compound & space group & case & functional & workfunction [eV] \\
\hline
HfPd$_{2}$Ag$_{2}$ & Cmmm & (010) facet & GGA-PBEsol & 4.80 \\
Hf2V2Si3 & P21/c & (111) surface & r²SCAN & 3.86 \\
Ca3SbO & Pm-3m & (210) surface & r²SCAN & 3.00 \\
C54 TiGe$_{2}$ & Fddd & (010) facet & r²SCAN & 4.61 \\
Pr$_{3}$InO & Pm$\bar{3}$m & (100) facet, top layer Pr$_{2}$O, then PrIn & r²SCAN & 2.73 \\
Y$_{2}$Al & Pnma & (100) facet, top layer Y, then Y and Al & r²SCAN & 2.80 \\
Co2NbSn & Fm-3m & (111) surface, ending in Nb over Co & r²SCAN & 3.63 \\
Cu$_{2}$SnSeS$_{2}$ & Cmc2$_{1}$ & (110) facet, top layer SnSe, then CuS & r²SCAN & 5.06 \\
YSc$_{3}$O & P2$_{1}$/c & (001) facet, top layer 0.5 Y (out of YSc), then Y$_{0.5}$Sc (out of YSc), Sc$_{2}$O, Sc$_{2}$O, YSc, YSc and Sc$_{2}$O & r²SCAN & 3.12 \\
ScTiN & R$\bar{3}$m & (0001) facet & r²SCAN & 3.88 \\
LaRu$_{2}$Ge$_{2}$ & I4/mmm & (100) facet, 6.4 Å slab & HSE & 4.11 \\
Ca$_{3}$Ag$_{4}$Ge$_{4}$ & Immm & (001) facet, top layer Ca, then 2 Ag & r²SCAN & 2.72 \\
YRh2Zn4 & P42/mnm & (100) surface, 7.4 Å film & r²SCAN+SOC & 4.00 \\
ordered Hf$_{0.5}$Ti$_{2.5}$Te & P$\bar{4}$m2 & (112) facet & r²SCAN+rVV10 & 3.52 \\
ordered In$_{0.8}$Ga$_{0.2}$Te & Immm & (001) facet, 10.8 Å slab & r²SCAN & 4.54 \\
LaAg2Zn & R-3m & (11-20) surface, 6.9 Å film & HSE & 3.42 \\
Sc$_{5}$ZrSb$_{6}$ & C2/m & (010) facet, 18.4 Å slab & HSE & 3.91 \\
Ta$_{3}$W$_{2}$Mo$_{3}$ & Immm & (010) facet, 11.2 Å slab & DFT-LDA & 4.59 \\
FePdAl2 & P4/mmm & (110) surface, 4.1 Å film & r²SCAN & 4.54 \\
AuNi4Tm (111) surface & No. 216 & Au termination above Ni & r²SCAN & 4.88 \\
Cu$_{11}$Au$_{7}$Si$_{2}$ & C2 & (100) facet & r²SCAN & 4.90 \\
TiTaSb & I4/mmm & (001) facet & r²SCAN & 3.54 \\
Nb5V2 & I4/mmm & (112) surface & GGA-PBEsol & 4.18 \\
HoRh2Si2 & I4/mmm & (101) surface, ending in Ho over Rh & r²SCAN & 2.74 \\